| formula | space group | method | remark | net moment per formula unit [μB] |
|---|---|---|---|---|
| cubic Ba2 O7 Pa2 | Fd-3m | r²SCAN+rVV10 | - | 0.00 |
| rhombohedral O6 S1 Sr3 | R-3 | r2SCAN meta-GGA | - | 0.00 |
| tetragonal O2 Pb1 | P4/nmm | r2SCAN meta-GGA | - | 0.00 |
| orthorhombic Fe2 Pd3 Pt1 Rh2 | Pmmm | r2SCAN meta-GGA | another spin order may be lower | 9.87 |